Calculated properties

ScBi2SbSe2Te4 (space group Pm, No. 6) by SevenNet-0+D3(BJ) (machine-learned potential) -> formation energy per atom -0.56 eV per atom
Li2Ca4Si4O13 (space group P-1, No. 2) by r²SCAN -> modulus of elasticity in shear 49.8 GPa, elastic modulus 125 GPa, Poisson's ratio (μ) 0.26, density ρ 2.90 g cm⁻³, bulk modulus of elasticity 84.9 GPa, universal anisotropy 0.33